First-principles data

At the r2SCAN meta-GGA level, orthorhombic Ag₄Y₃Ge₄ (Immm) shows an electrons per atom (filled shells, Y 4d) of 2.1, a band centre from the Fermi level (filled shells, Y 4d) of -2.53 eV, an electrons per atom (filled shells, Ag 4d) of 9.7, a band centre from the Fermi level (filled shells, Ag 4d) of -5.46 eV, an electrons per atom (filled shells, Ge 4s) of 1.4 and a band centre from the Fermi level (filled shells, Ge 4s) of -8.95 eV.

At the r2SCAN meta-GGA level, BaMgGa2 (P21/m) shows an electrons per atom (filled shells, Ba 5p) of 6.0, a band centre from the Fermi level (filled shells, Ba 5p) of -13.77 eV, an electrons per atom (filled shells, Ga 4s) of 1.5, a band centre from the Fermi level (filled shells, Ga 4s) of -5.73 eV, an electrons per atom (filled shells, Ga 4p) of 2.8 and a band centre from the Fermi level (filled shells, Ga 4p) of -1.83 eV.

At the r2SCAN meta-GGA level, monoclinic AuPd₆Sr₂Sb (C2/m) shows an electrons per atom (filled shells, Sb 5p) of 3.4 and a band centre from the Fermi level (filled shells, Sb 5p) of -3.80 eV.

According to r2SCAN meta-GGA, cubic GaZnIrMn (F4̄3m) has an electrons per atom (filled shells, Mn 3d) of 5.7, a band centre from the Fermi level (filled shells, Mn 3d) of -3.37 eV, an electrons per atom (filled shells, Ir 5d) of 8.3, a band centre from the Fermi level (filled shells, Ir 5d) of -3.04 eV, an electrons per atom (filled shells, Zn 3d) of 9.9 and a band centre from the Fermi level (filled shells, Zn 3d) of -7.78 eV.

According to r²SCAN+rVV10, trigonal ZrInKBr₆ (P3̄1c) has an electrons per atom (filled shells, K 3p) of 6.0, a band centre from the valence band top (filled shells, K 3p) of -12.97 eV, an electrons per atom (filled shells, In 5s) of 1.9, a band centre from the valence band top (filled shells, In 5s) of -2.03 eV, an electrons per atom (filled shells, In 5p) of 0.8 and an electrons per atom (filled shells, Zr 4d) of 2.5.

At the r2SCAN meta-GGA level, cubic Rh₇Tm₄Ge₆ (Im3̄m) shows an electrons per atom (filled shells, Ge 4p) of 2.8 and a band centre from the Fermi level (filled shells, Ge 4p) of -3.33 eV.

At the r²SCAN+U+rVV10 level, K2CrBr4 (P4/mmm) shows an electrons per atom (filled shells, K 3p) of 6.0, a band centre from the valence band top (filled shells, K 3p) of -12.34 eV, an electrons per atom (filled shells, Cr 3d) of 4.7, a band centre from the valence band top (filled shells, Cr 3d) of -0.95 eV, an electrons per atom (filled shells, Br 4p) of 5.6 and a band centre from the valence band top (filled shells, Br 4p) of -1.73 eV.

According to r2SCAN meta-GGA, HfPd9In2 (P4/mmm) has an electrons per atom (filled shells, In 5p) of 1.9 and a band centre from the Fermi level (filled shells, In 5p) of -3.61 eV.

According to r²SCAN+U, monoclinic FeCuLa₂O₆ (P2₁/c) has an electrons per atom (filled shells, Fe 3d) of 5.6, a band centre from the valence band top (filled shells, Fe 3d) of -5.84 eV, an electrons per atom (filled shells, O 2p) of 4.9 and a band centre from the valence band top (filled shells, O 2p) of -2.79 eV.

At the r2SCAN meta-GGA level, Ca3Pt9B2As (P-3m1) shows an electrons per atom (filled shells, Pt 5d) of 9.1, a band centre from the Fermi level (filled shells, Pt 5d) of -3.40 eV, an electrons per atom (filled shells, B 2p) of 2.7, a band centre from the Fermi level (filled shells, B 2p) of -5.28 eV, an electrons per atom (filled shells, As 4s) of 1.6 and a band centre from the Fermi level (filled shells, As 4s) of -12.72 eV.

According to r2SCAN meta-GGA, rhombohedral Sc₈Ge₃SeS₄ (R3̄m) has an electrons per atom (filled shells, Sc 3d) of 1.8, a band centre from the Fermi level (filled shells, Sc 3d) of -3.01 eV, an electrons per atom (filled shells, Ge 4s) of 1.4, a band centre from the Fermi level (filled shells, Ge 4s) of -8.67 eV, an electrons per atom (filled shells, Ge 4p) of 3.4 and a band centre from the Fermi level (filled shells, Ge 4p) of -2.10 eV.

According to r2SCAN meta-GGA, hexagonal Al₄GaMo (P6₃22) has an electrons per atom (filled shells, Al 3p) of 2.0 and a band centre from the Fermi level (filled shells, Al 3p) of -4.49 eV.

According to r2SCAN meta-GGA, monoclinic Na₂SnC₄O₈ (C2/c) has an electrons per atom (filled shells, O 2p) of 4.7 and a band centre from the valence band top (filled shells, O 2p) of -3.86 eV.

According to r2SCAN meta-GGA, orthorhombic IrLa₄ (Cmce) has an electrons per atom (filled shells, La 5d) of 2.1, a band centre from the Fermi level (filled shells, La 5d) of -1.44 eV, an electrons per atom (filled shells, La 4f) of 0.1, a band centre from the Fermi level (filled shells, La 4f) of -1.69 eV, an electrons per atom (filled shells, Ir 5d) of 7.9 and a band centre from the Fermi level (filled shells, Ir 5d) of -3.06 eV.

At the r2SCAN meta-GGA level, orthorhombic Al₂La₂Si (Cmcm) shows an electrons per atom (filled shells, La 5d) of 2.2, a band centre from the Fermi level (filled shells, La 5d) of -1.66 eV, an electrons per atom (filled shells, La 4f) of 0.1, a band centre from the Fermi level (filled shells, La 4f) of -1.48 eV, an electrons per atom (filled shells, Al 3p) of 2.2 and a band centre from the Fermi level (filled shells, Al 3p) of -2.37 eV.

At the r2SCAN meta-GGA level, monoclinic Cu₂MgLa₈ (C2/m) shows an electrons per atom (filled shells, La 5d) of 2.4, a band centre from the Fermi level (filled shells, La 5d) of -1.10 eV, an electrons per atom (filled shells, La 4f) of 0.1, a band centre from the Fermi level (filled shells, La 4f) of -0.84 eV, an electrons per atom (filled shells, Cu 3d) of 9.6 and a band centre from the Fermi level (filled shells, Cu 3d) of -3.19 eV.

According to r2SCAN meta-GGA, cubic GaZnScY (F4̄3m) has an electrons per atom (filled shells, Ga 4s) of 1.3, a band centre from the Fermi level (filled shells, Ga 4s) of -6.49 eV, an electrons per atom (filled shells, Ga 4p) of 2.7 and a band centre from the Fermi level (filled shells, Ga 4p) of -2.09 eV.

According to r2SCAN meta-GGA, monoclinic Ga₂Pt₈V (C2/m) has an electrons per atom (filled shells, V 3d) of 3.7, a band centre from the Fermi level (filled shells, V 3d) of -2.25 eV, an electrons per atom (filled shells, Pt 5d) of 9.0, a band centre from the Fermi level (filled shells, Pt 5d) of -3.53 eV, an electrons per atom (filled shells, Ga 4s) of 1.1 and a band centre from the Fermi level (filled shells, Ga 4s) of -7.77 eV.

According to r2SCAN meta-GGA, tetragonal ZnRh₉Mg₂ (P4/mmm) has an electrons per atom (filled shells, Rh 4d) of 8.4, a band centre from the Fermi level (filled shells, Rh 4d) of -2.48 eV, an electrons per atom (filled shells, Zn 3d) of 10 and a band centre from the Fermi level (filled shells, Zn 3d) of -7.11 eV.

At the r2SCAN meta-GGA level, hexagonal Sc₂Si (P6̄2m) shows an electrons per atom (filled shells, Sc 3d) of 1.9, a band centre from the Fermi level (filled shells, Sc 3d) of -1.64 eV, an electrons per atom (filled shells, Si 3p) of 3.5 and a band centre from the Fermi level (filled shells, Si 3p) of -2.45 eV.

At the r2SCAN meta-GGA level, trigonal TlKGeF₆ (P312) shows an electrons per atom (filled shells, Ge 4s) of 0.5, a band centre from the valence band top (filled shells, Ge 4s) of -7.09 eV, an electrons per atom (filled shells, Ge 4p) of 0.7, a band centre from the valence band top (filled shells, Ge 4p) of -4.35 eV, an electrons per atom (filled shells, F 2p) of 5.6 and a band centre from the valence band top (filled shells, F 2p) of -2.31 eV.

At the r2SCAN meta-GGA level, tetragonal Al₂AuIr₂CrTi₂ (P4̄m2) shows an electrons per atom (filled shells, Au 5d) of 9.6, a band centre from the Fermi level (filled shells, Au 5d) of -6.06 eV, an electrons per atom (filled shells, Al 3p) of 2.5 and a band centre from the Fermi level (filled shells, Al 3p) of -4.15 eV.

At the r2SCAN meta-GGA level, hexagonal La₅Ge₃C (P6₃/mcm) shows an electrons per atom (filled shells, La 5d) of 1.9, an electrons per atom (filled shells, La 4f) of 0.2, a band centre from the Fermi level (filled shells, La 4f) of -0.93 eV, an electrons per atom (filled shells, Ge 4s) of 1.4, a band centre from the Fermi level (filled shells, Ge 4s) of -7.43 eV and an electrons per atom (filled shells, Ge 4p) of 3.0.

At the r2SCAN meta-GGA level, HfIr2Pt (P4/mmm) shows an electrons per atom (filled shells, Hf 5d) of 3.0, a band centre from the Fermi level (filled shells, Hf 5d) of -3.57 eV, an electrons per atom (filled shells, Ir 5d) of 7.9, a band centre from the Fermi level (filled shells, Ir 5d) of -3.08 eV, an electrons per atom (filled shells, Pt 5d) of 8.8 and a band centre from the Fermi level (filled shells, Pt 5d) of -4.16 eV.

According to r2SCAN meta-GGA, tetragonal Pd₃MnCa₂Sb₄ (P4̄m2) has an electrons per atom (filled shells, Mn 3d) of 5.5, a band centre from the Fermi level (filled shells, Mn 3d) of -3.36 eV, an electrons per atom (filled shells, Pd 4d) of 9.4, a band centre from the Fermi level (filled shells, Pd 4d) of -3.28 eV, an electrons per atom (filled shells, Sb 5s) of 1.7 and a band centre from the Fermi level (filled shells, Sb 5s) of -9.68 eV.

At the r²SCAN+rVV10 level, La2Y2CBi2 (I4/mmm) shows an electrons per atom (filled shells, Bi 6s) of 1.6, a band centre from the Fermi level (filled shells, Bi 6s) of -11.34 eV, an electrons per atom (filled shells, Bi 6p) of 3.7 and a band centre from the Fermi level (filled shells, Bi 6p) of -2.90 eV.

According to r²SCAN+U, tetragonal MnMg₃₀CuO₃₂ (P4/mmm) has an electrons per atom (filled shells, Cu 3d) of 9.4, a band centre from the valence band top (filled shells, Cu 3d) of -2.24 eV, an electrons per atom (filled shells, Mn 3d) of 5.2, a band centre from the valence band top (filled shells, Mn 3d) of -3.02 eV, an electrons per atom (filled shells, O 2p) of 5.5 and a band centre from the valence band top (filled shells, O 2p) of -3.73 eV.

According to r²SCAN+rVV10, monoclinic PuYRb₂S₄ (P2/m) has an electrons per atom (filled shells, S 3p) of 4.8 and a band centre from the valence band top (filled shells, S 3p) of -2.86 eV.

According to r2SCAN meta-GGA, tetragonal Pd₃NiCa₂As₄ (P4̄m2) has an electrons per atom (filled shells, As 4p) of 3.8 and a band centre from the Fermi level (filled shells, As 4p) of -3.83 eV.

According to r2SCAN meta-GGA, LaIrAl (Pbcm) has an electrons per atom (filled shells, Al 3p) of 2.1 and a band centre from the Fermi level (filled shells, Al 3p) of -3.18 eV.

According to r2SCAN meta-GGA, ZrSi2-type LuGe₂ has an electrons per atom (filled shells, Ge 4p) of 2.7 and a band centre from the Fermi level (filled shells, Ge 4p) of -2.81 eV.

At the r2SCAN meta-GGA level, LiMoO2(AsO4) (Pna21) shows an electrons per atom (filled shells, O 2p) of 4.8 and a band centre from the valence band top (filled shells, O 2p) of -2.32 eV.